Calculated properties

- Ba3V2Se8 [R-3m, #166]: r2SCAN+rVV10 density of states effective mass for electrons 6.0 m_e, electron effective density of states (Nc) at 300 K 3.7e+20 cm⁻³, E_CB2 − E_CB1 0.11 eV, hole mass 0.51 m_e, density of states effective mass of holes 1.2 m_e, hole effective density of states (Nv) at 300 K 3.3e+19 cm⁻³
- Ba4Sn3O10 [I4/mmm, #139]: DFT-r2SCAN density of states effective mass for electrons 0.37 m_e, electron effective density of states (Nc) at 300 K 5.6e+18 cm⁻³, E_CB2 − E_CB1 1.27 eV, hole mass 4.2 m_e, density of states effective mass of holes 8.1 m_e, hole effective density of states (Nv) at 300 K 5.8e+20 cm⁻³
- Ba2InO3F [P4/nmm]: DFT-r2SCAN density of states effective mass for electrons 0.41 m_e, electron effective density of states (Nc) at 300 K 6.6e+18 cm⁻³, E_CB2 − E_CB1 0.18 eV, hole mass 0.90 m_e, density of states effective mass of holes 2.3 m_e, hole effective density of states (Nv) at 300 K 9e+19 cm⁻³
- Sr3CrSn2O9 [C2/m, #12]: r2SCAN+U density of states effective mass for electrons 6.2 m_e, electron effective density of states (Nc) at 300 K 3.9e+20 cm⁻³, spacing of the two lowest conduction bands in the spin channel of the CBM 1.49 eV, hole mass 6.9 m_e, density of states effective mass of holes 5.4 m_e, hole effective density of states (Nv) at 300 K 3.1e+20 cm⁻³
- Fr2CuScCl6 [Fm-3m]: r2SCAN+rVV10 density of states effective mass for electrons 22 m_e, electron effective density of states (Nc) at 300 K 2.6e+21 cm⁻³, E_CB2 − E_CB1 0.00 eV, hole mass 2.8 m_e, density of states effective mass of holes 15 m_e, hole effective density of states (Nv) at 300 K 1.4e+21 cm⁻³
- Cs6HgBr5 [C2/m, #12]: r2SCAN+rVV10 density of states effective mass for electrons 2.5 m_e, electron effective density of states (Nc) at 300 K 1e+20 cm⁻³, spacing of the two lowest conduction bands in the spin channel of the CBM 0.00 eV, hole mass 13 m_e, density of states effective mass of holes 8.1 m_e, hole effective density of states (Nv) at 300 K 5.8e+20 cm⁻³
- NaTlNpF6 [P-31c]: DFT-r2SCAN density of states effective mass for electrons 34 m_e, electron effective density of states (Nc) at 300 K 5e+21 cm⁻³, spacing of the two lowest conduction bands in the spin channel of the CBM 0.00 eV, density of states effective mass of holes 29 m_e, hole effective density of states (Nv) at 300 K 3.9e+21 cm⁻³, energy offset ΔE to the next same-spin valence band 0.00 eV
- PrCu3Fe4O12 [Im-3, #204]: r2SCAN+U density of states effective mass for electrons 27 m_e, electron effective density of states (Nc) at 300 K 3.5e+21 cm⁻³, spacing of the two lowest conduction bands in the spin channel of the CBM 0.00 eV, hole mass 2.2 m_e, density of states effective mass of holes 5.5 m_e, hole effective density of states (Nv) at 300 K 3.2e+20 cm⁻³
- NaGaCl2F2 [Cmcm, #63]: DFT-r2SCAN density of states effective mass for electrons 0.59 m_e, electron effective density of states (Nc) at 300 K 1.1e+19 cm⁻³, E_CB2 − E_CB1 1.00 eV, hole mass 2.1 m_e, density of states effective mass of holes 4.8 m_e, hole effective density of states (Nv) at 300 K 2.7e+20 cm⁻³
- BiCm3Sn4O14 [R-3m]: DFT-r2SCAN density of states effective mass for electrons 0.31 m_e, electron effective density of states (Nc) at 300 K 4.4e+18 cm⁻³, spacing of the two lowest conduction bands in the spin channel of the CBM 1.04 eV, energy offset to the CBM of the other spin channel 0.05 eV, hole mass 2.6 m_e, density of states effective mass of holes 2.9 m_e
- Cs4CeY3S8 [R-3m, #166]: r2SCAN+rVV10 density of states effective mass for electrons 0.74 m_e, electron effective density of states (Nc) at 300 K 1.6e+19 cm⁻³, spacing of the two lowest conduction bands in the spin channel of the CBM 0.00 eV, energy offset to the CBM of the other spin channel 0.04 eV, density of states effective mass of holes 15 m_e, hole effective density of states (Nv) at 300 K 1.5e+21 cm⁻³
- Sr2Te2S5 [P-1, #2]: r2SCAN+rVV10 density of states effective mass for electrons 1.0 m_e, electron effective density of states (Nc) at 300 K 2.6e+19 cm⁻³, E_CB2 − E_CB1 0.42 eV, hole mass 1.5 m_e, density of states effective mass of holes 3.7 m_e, hole effective density of states (Nv) at 300 K 1.8e+20 cm⁻³
- Li2TlBiBr6 [R-3, #148]: r2SCAN+rVV10 density of states effective mass for electrons 1.7 m_e, electron effective density of states (Nc) at 300 K 5.6e+19 cm⁻³, E_CB2 − E_CB1 0.08 eV, hole mass 0.70 m_e, density of states effective mass of holes 0.66 m_e, hole effective density of states (Nv) at 300 K 1.3e+19 cm⁻³
- Cs2PbMnCl6 [Fm-3m, #225]: r2SCAN+U+rVV10 density of states effective mass for electrons 1.4 m_e, electron effective density of states (Nc) at 300 K 4.4e+19 cm⁻³, spacing of the two lowest conduction bands in the spin channel of the CBM 0.32 eV, hole mass 1.5 m_e, density of states effective mass of holes 3.0 m_e, hole effective density of states (Nv) at 300 K 1.3e+20 cm⁻³
- C14H15FN4O4 [P-1, #2]: r2SCAN+rVV10 density of states effective mass for electrons 7.0 m_e, electron effective density of states (Nc) at 300 K 4.6e+20 cm⁻³, E_CB2 − E_CB1 0.25 eV, density of states effective mass of holes 14 m_e, hole effective density of states (Nv) at 300 K 1.3e+21 cm⁻³, energy offset between the first and second valence bands 0.11 eV
- TlAgSeCl6 [P312, #149]: r2SCAN+rVV10 density of states effective mass for electrons 5.0 m_e, electron effective density of states (Nc) at 300 K 2.8e+20 cm⁻³, E_CB2 − E_CB1 0.00 eV, hole mass 2.3 m_e, density of states effective mass of holes 3.4 m_e, hole effective density of states (Nv) at 300 K 1.6e+20 cm⁻³